DFT results

r²SCAN run on Pd5Cu5B2 in F-43m, O substituting for B, 1 in 4 finished: density of states within about 0.4 eV of the Fermi energy = 0.320 states/eV per atom
r2SCANh run on PbInTlBr2I2 in Cm finished: calculated band gap = 2.56 eV